DFT results

| compound | symmetry | theory | remark | result |
|---|---|---|---|---|
| Y2O2(O2) | C2/m | DFT (r2SCAN) | - | lattice contribution to the thermal conductivity along a at 300 K (Boltzmann transport, r2SCAN functional) 18.05 W/m·K; component of the lattice thermal conductivity tensor along b at 300 K (DFT-r2SCAN, BTE) 18.29 W/m·K; phonon thermal conductivity along the c axis at 300 K from r2SCAN Boltzmann transport calculations 15.83 W/m·K; phonon mean-free-path at a normalised accumulated thermal conductivity of 0.5 at 300 K (Peierls–Boltzmann equation, r²SCAN) 42.2 nm; directionally averaged lattice thermal conductivity κl at 300 K for a monoisotopic composition (Peierls–Boltzmann equation, r2SCAN) 17.49 W/m·K; four-phonon scattering fraction for heat-carrying modes at 300 K from the Boltzmann transport equation with r2SCAN 3.6 % |
| SrAl9ZrO15(BO3) | P63 | DFT (r2SCAN) | - | lattice contribution to the thermal conductivity along a at 300 K (Boltzmann transport, r2SCAN functional) 5.99 W/m·K; component of the lattice thermal conductivity tensor along b at 300 K (DFT-r2SCAN, BTE) 5.99 W/m·K; phonon thermal conductivity along the c axis at 300 K from r2SCAN Boltzmann transport calculations 9.34 W/m·K; phonon mean-free-path at a normalised accumulated thermal conductivity of 0.5 at 300 K (Peierls–Boltzmann equation, r²SCAN) 55.9 nm; directionally averaged lattice thermal conductivity κl at 300 K for a monoisotopic composition (Peierls–Boltzmann equation, r2SCAN) 7.23 W/m·K; four-phonon scattering fraction for heat-carrying modes at 300 K from the Boltzmann transport equation with r2SCAN 4.1 % |
| zinc blende Ge0.5Si0.5 | - | DFT (r2SCAN) | - | lattice contribution to the thermal conductivity along a at 300 K (Boltzmann transport, r2SCAN functional) 135.01 W/m·K; component of the lattice thermal conductivity tensor along b at 300 K (DFT-r2SCAN, BTE) 135.01 W/m·K; phonon thermal conductivity along the c axis at 300 K from r2SCAN Boltzmann transport calculations 135.01 W/m·K; phonon mean-free-path at a normalised accumulated thermal conductivity of 0.5 at 300 K (Peierls–Boltzmann equation, r²SCAN) 886.7 nm; directionally averaged lattice thermal conductivity κl at 300 K for a monoisotopic composition (Peierls–Boltzmann equation, r2SCAN) 204.64 W/m·K; four-phonon scattering fraction for heat-carrying modes at 300 K from the Boltzmann transport equation with r2SCAN 11.7 % |
| LuGaO3 | P63cm | DFT (r2SCAN) | - | lattice contribution to the thermal conductivity along a at 300 K (Boltzmann transport, r2SCAN functional) 14.27 W/m·K; component of the lattice thermal conductivity tensor along b at 300 K (DFT-r2SCAN, BTE) 14.27 W/m·K; phonon thermal conductivity along the c axis at 300 K from r2SCAN Boltzmann transport calculations 17.10 W/m·K; phonon mean-free-path at a normalised accumulated thermal conductivity of 0.5 at 300 K (Peierls–Boltzmann equation, r²SCAN) 140.8 nm; directionally averaged lattice thermal conductivity κl at 300 K for a monoisotopic composition (Peierls–Boltzmann equation, r2SCAN) 15.35 W/m·K; four-phonon scattering fraction for heat-carrying modes at 300 K from the Boltzmann transport equation with r2SCAN 3.3 % |
| Na2ZnGeO4 | Pc | DFT (r2SCAN) | - | lattice contribution to the thermal conductivity along a at 300 K (Boltzmann transport, r2SCAN functional) 6.72 W/m·K; component of the lattice thermal conductivity tensor along b at 300 K (DFT-r2SCAN, BTE) 5.07 W/m·K; phonon thermal conductivity along the c axis at 300 K from r2SCAN Boltzmann transport calculations 7.34 W/m·K; phonon mean-free-path at a normalised accumulated thermal conductivity of 0.5 at 300 K (Peierls–Boltzmann equation, r²SCAN) 57.4 nm; directionally averaged lattice thermal conductivity κl at 300 K for a monoisotopic composition (Peierls–Boltzmann equation, r2SCAN) 6.53 W/m·K; four-phonon scattering fraction for heat-carrying modes at 300 K from the Boltzmann transport equation with r2SCAN 8.8 % |
| Rb8In27Sb19 | R3m | r²SCAN+rVV10 | - | lattice contribution to the thermal conductivity along a at 300 K (Boltzmann transport, r2SCAN functional) 0.68 W/m·K; component of the lattice thermal conductivity tensor along b at 300 K (DFT-r2SCAN, BTE) 0.68 W/m·K; phonon thermal conductivity along the c axis at 300 K from r2SCAN Boltzmann transport calculations 0.64 W/m·K; phonon mean-free-path at a normalised accumulated thermal conductivity of 0.5 at 300 K (Peierls–Boltzmann equation, r²SCAN) 37.4 nm; directionally averaged lattice thermal conductivity κl at 300 K for a monoisotopic composition (Peierls–Boltzmann equation, r2SCAN) 0.66 W/m·K; four-phonon scattering fraction for heat-carrying modes at 300 K from the Boltzmann transport equation with r2SCAN 16.1 % |
| Ba4Se3Br | I4/mmm | r²SCAN+rVV10 | without scattering by electrons; metallic, and in good metals electrons carry most of the heat; the lattice part leaves out scattering by electrons, so may be too high | lattice contribution to the thermal conductivity along a at 300 K (Boltzmann transport, r2SCAN functional) 9.55 W/m·K; component of the lattice thermal conductivity tensor along b at 300 K (DFT-r2SCAN, BTE) 9.55 W/m·K; phonon thermal conductivity along the c axis at 300 K from r2SCAN Boltzmann transport calculations 7.96 W/m·K; directionally averaged lattice thermal conductivity κl at 300 K for a monoisotopic composition (Peierls–Boltzmann equation, r2SCAN) 9.15 W/m·K; largest eigenvalue of κ_lat (r2SCAN, phonon BTE, T = 300 K) 9.55 W/m·K |
| ordered InAs0.75P0.25 | P-43m | r²SCAN+rVV10 | - | lattice contribution to the thermal conductivity along a at 300 K (Boltzmann transport, r2SCAN functional) 29.28 W/m·K; component of the lattice thermal conductivity tensor along b at 300 K (DFT-r2SCAN, BTE) 29.28 W/m·K; phonon thermal conductivity along the c axis at 300 K from r2SCAN Boltzmann transport calculations 29.28 W/m·K; phonon mean-free-path at a normalised accumulated thermal conductivity of 0.5 at 300 K (Peierls–Boltzmann equation, r²SCAN) 713.0 nm; directionally averaged lattice thermal conductivity κl at 300 K for a monoisotopic composition (Peierls–Boltzmann equation, r2SCAN) 29.34 W/m·K; four-phonon scattering fraction for heat-carrying modes at 300 K from the Boltzmann transport equation with r2SCAN 33.0 % |